{"formula": "Be3MnO4", "sg": "P21", "xc": "r2SCAN+U", "cell volume V [Å³]": 131.2, "number of formula units Z": 2, "volume per atom [Å³]": 8.200}
{"formula": "GeSnC2", "sg": "P-6m2, no. 187", "xc": "LDA", "cell volume V [Å³]": 65.11, "number of formula units Z": 1, "volume per atom [Å³]": 16.28}
{"formula": "Sc4Se5S", "sg": "C2/m, no. 12", "xc": "HSE06", "cell volume V (20 atoms) [Å³]": 475.6}
{"formula": "Pb2HgO2(SO4)", "sg": "C2", "xc": "r2SCAN", "cell volume V [Å³]": 336.2, "number of formula units Z": 2, "volume per atom [Å³]": 16.81}
{"formula": "rock-salt potassium hydride", "xc": "PBEsol", "cell volume V [Å³]": 176.0, "number of atoms in the cell": 8}
{"formula": "La2PtSi2Ge", "sg": "Pmm2", "xc": "PET-OMat-S (machine-learned potential)", "cell volume V [Å³]": 135.5, "number of formula units Z": 1}
{"formula": "PmCd2Sn intermetallic", "sg": "P4/mmm, no. 123", "xc": "r2SCAN+rVV10", "cell volume V (4 atoms) [Å³]": 97.40, "volume per atom [Å³]": 24.35}
{"formula": "indium orthotantalate", "sg": "C2/m, no. 12", "xc": "r2SCAN+D3(BJ)", "cell volume V [Å³]": 678.1, "number of formula units Z": 8, "volume per atom [Å³]": 14.13}
{"formula": "zinc gallium tin sulfide ZnGa2Sn2S8", "sg": "P-4, no. 81", "xc": "r2SCAN+rVV10", "cell volume V [Å³]": 301.5, "number of atoms in the cell": 13}
{"formula": "PbCl2-type calcium difluoride", "xc": "SevenNet-0+D3(BJ) (machine-learned potential)", "cell volume V (Z = 4) [Å³]": 149.8}
{"formula": "AgZn2BO4", "sg": "I-42m, no. 121", "xc": "HSE06", "cell volume V [Å³]": 167.4, "number of formula units Z": 2}
{"formula": "rock-salt barium monoselenide", "xc": "r2SCAN", "cell volume V (8 atoms) [Å³]": 293.4}
{"formula": "YMg2Zn4 intermetallic", "sg": "Immm, no. 71", "xc": "r2SCAN", "cell volume V (14 atoms) [Å³]": 266.6, "volume per atom [Å³]": 19.04}
{"formula": "Lu3Sc3TaO12", "sg": "R3", "xc": "r2SCAN", "cell volume V (hexagonal axes, 57 atoms) [Å³]": 686.5}
{"formula": "PbSi5C6", "sg": "Cm", "xc": "PET-MAD-S 1.6 (machine-learned potential)", "cell volume V (24 atoms) [Å³]": 276.7}
{"formula": "Pt2CuZn intermetallic", "sg": "P4/mmm, no. 123", "xc": "r2SCAN", "cell volume V (Z = 1) [Å³]": 55.24, "volume per atom [Å³]": 13.81}
{"formula": "antifluorite diberyllium carbide", "xc": "r2SCAN", "cell volume V [Å³]": 80.64, "number of atoms in the cell": 12}
{"formula": "Ba2PbSnO6", "sg": "P4/mmm", "xc": "MACE-MPA-0 (machine-learned potential)", "cell volume V (10 atoms) [Å³]": 155.9}
{"formula": "CaAg2Cu4", "sg": "I4/mmm", "xc": "PET-OMAD-S (machine-learned potential)", "cell volume V [Å³]": 218.7, "number of atoms in the cell": 14}
{"formula": "Ag2Al5 intermetallic", "sg": "C2/m, no. 12", "xc": "rVV10", "cell volume V (Z = 2) [Å³]": 239.6}
{"formula": "SrAuGa6", "sg": "P4/mmm", "xc": "PBEsol", "cell volume V (8 atoms) [Å³]": 158.6, "volume per atom [Å³]": 19.83}
{"formula": "Cs3RbAs4H4", "sg": "P1, no. 1", "xc": "r2SCAN", "cell volume V [Å³]": 347.0, "number of formula units Z": 1}
{"formula": "Ba4Pd2CuAuP4", "sg": "Imm2, no. 44", "xc": "SOGGA", "cell volume V (Z = 2) [Å³]": 557.7}
{"formula": "zirconium titanate", "sg": "I-4m2, no. 119", "xc": "PBEsol", "cell volume V [Å³]": 152.6, "number of atoms in the cell": 12, "volume per atom [Å³]": 12.72}
{"formula": "ZrPI", "sg": "P3m1, no. 156", "xc": "PBE+D3(BJ)", "cell volume V (3 atoms) [Å³]": 78.92}
{"formula": "iridium silicide Ir2Si", "sg": "Fm-3m, no. 225", "xc": "PBEsol", "cell volume V (12 atoms) [Å³]": 175.1}
{"formula": "Mg3CdHf4Pd6 intermetallic", "sg": "Pm, no. 6", "xc": "r2SCAN", "cell volume V [Å³]": 262.3, "number of atoms in the cell": 14, "volume per atom [Å³]": 18.73}
{"formula": "Fr5CuO2Po", "sg": "P4/mmm, no. 123", "xc": "r2SCAN+rVV10", "cell volume V (Z = 1) [Å³]": 355.7}
{"formula": "Pt5Zn4Ga intermetallic", "sg": "P4/mmm, no. 123", "xc": "r2SCAN", "cell volume V [Å³]": 142.7, "number of formula units Z": 1, "volume per atom [Å³]": 14.27}
{"formula": "hafnium tungsten antimonide Hf2WSb", "sg": "P4/mmm, no. 123", "xc": "PBEsol", "cell volume V [Å³]": 77.37, "number of atoms in the cell": 4, "volume per atom [Å³]": 19.34}
{"formula": "lithium nickel bromide LiNiBr4", "sg": "P2_1/c, no. 14", "xc": "r2SCAN+U+rVV10", "cell volume V [Å³]": 281.4, "number of formula units Z": 2}
{"formula": "Au2N2C2SO", "sg": "Pm, no. 6", "xc": "r2SCAN+D3(BJ)", "cell volume V (Z = 1) [Å³]": 140.6}